[r²SCAN] Ni3Zn2Sb (P-3m1): unit cell volume (6 atoms) = 77.64 Å³, volume per atom = 12.94 Å³